Computed values

## Zn(0001) (P6_3/mmc)/YF3(010) (Pnma)
r2SCAN+rVV10 with HSE06 band edges results
remark: this method failed a lab check: a barrier's change between two metals on one substrate
barrier height ΦBn: 3.38 eV
barrier height ΦBp: 6.93 eV

## PtSi(011) (Pnma)/TiO2(101) (I4_1/amd)
r2SCAN+rVV10 with HSE06 band edges results
remark: this method failed a lab check: a barrier's change between two metals on one substrate
barrier height ΦBn: 0.11 eV
barrier height ΦBp: 3.48 eV